Computed values

Within r2SCAN meta-GGA, Mg2ZnHgSe4 (space group Cm) (-1% uniaxial strain along [100]) is found to have an energy relative to the unstrained cell of 0.582 meV/atom and a uniaxial stress, positive in tension of -0.668 GPa.
Within r2SCAN+U, La2NiSnO6 (space group P21/c) is found to have an energy above hull of 4 meV/atom, a density of 7.07 g/cm³ and a formation energy with spin-orbit coupling of -2.783 eV/atom.
Within r2SCAN+rVV10, monoclinic MgInF3 (space group No. 12) is found to have a mean on site force constant (Mg) of 213 N/m, a mean on site force constant (In) of 56 N/m and a mean on site force constant (F) of 104 N/m.
monoclinic Cs2S2O7 (cesium disulfate) (space group No. 15) was studied in r2SCAN with spin–orbit coupling, where its valence spin splitting equals 0.00 meV, its valence spin splitting coefficient α equals 0.00 eV Å, its conduction spin splitting equals 0.00 meV and its conduction spin splitting coefficient α equals 0.00 eV Å.
Within PET-MAD-S 1.6+D3(BJ) (machine-learned potential), monoclinic SrCa5S6 (space group No. 12) is found to have a shear modulus (Hill average) of 39.93 GPa, a Young's modulus (Hill average) of 98.07 GPa, a Poisson's ratio (Hill average) of 0.228, a longitudinal speed of sound in a polycrystal of 6.332 km/s, a transverse speed of sound in a polycrystal of 3.759 km/s and an elastic Debye temperature of 432.5 K.
triclinic AgCuGa2Te3Se (space group No. 1) (P1 ordered phase, 50% dissimilar pairs) was studied in r2SCAN meta-GGA, where its calculated band gap equals 0.00 eV.
Within r2SCAN meta-GGA, IrAg2Zn3 (space group Cmmm) is found to have a states at Fermi level with spin-orbit coupling of 0.24 per eV per atom.
trigonal CsPu(AsO4)2 (space group No. 147) was studied in r2SCAN+U, where its calculated band gap equals 1.54 eV.